DFT results

When YMgIr2Ga2 [No. 164] is calculated with r2SCAN, the calculated Eg (with SOC) is 0.00 eV.
We ran HSE06 on trigonal Bi2Ge2Te5 and found that its calculated Eg (with SOC) is 0.00 eV.
When Sr4CeTh3P8 [No. 166] is calculated with HSE06, the calculated Eg (with SOC) is 0.89 eV.
We ran HSE06 on a random alloy of In0.622Ga0.378As [F-43m] and found that its calculated Eg (with SOC) is 0.59 eV and its calculated band gap bowing parameter is 0.53 eV.
When the random-alloy phase of CuAl0.625In0.375S2 [No. 122] is calculated with HSE06, the calculated Eg (with SOC) is 2.15 eV and the calculated band gap bowing parameter is 1.10 eV.
We ran r²SCAN+rVV10 on Sr3Ca2Sb3 [No. 193] and found that its calculated Eg (with SOC) is 0.00 eV.
We ran r2SCAN on Ni15AlSb4 [No. 123] and found that its calculated Eg (with SOC) is 0.00 eV.
When Ce3BiTe2 [P-3m1] is calculated with r²SCAN+rVV10, the calculated Eg (with SOC) is 0.00 eV.
We ran r2SCAN on Ti4SnP2S [P-6m2] and found that its calculated Eg (with SOC) is 0.00 eV.
When Rb5UO5 [C2/m] is calculated with r²SCAN+U, the calculated Eg (with SOC) is 0.00 eV.
We ran r2SCAN on MgPd2Bi [Fm-3m] and found that its calculated Eg (with SOC) is 0.00 eV.
When La2IrAgAl [No. 11] is calculated with r2SCAN, the calculated Eg (with SOC) is 0.00 eV.
When Ti2PtGe2 [C2/m] is calculated with r2SCAN, the calculated Eg (with SOC) is 0.00 eV.
When Ag2CuAlTe4 [No. 82] is calculated with r²SCAN+rVV10, the calculated Eg (with SOC) is 0.00 eV.
When GeSi7C8 [No. 186] is calculated with HSE06, the calculated Eg (with SOC) is 3.05 eV.
When Pd12GaSb3 [No. 123] is calculated with r2SCAN, the calculated Eg (with SOC) is 0.00 eV.